Simulation summary

With DFT-r2SCAN, we obtain for Mg2RhZn3 (R-3m) an electric field gradient Vzz at Zn of -8.82 ×10²¹ V/m², an asymmetry parameter of the electric field gradient at Zn of 0.13, an unsigned quadrupole coupling constant (QCC) of Zn of 26.0 MHz and a highest zero-field quadrupole resonance frequency of the Zn nuclei of 7.78 MHz.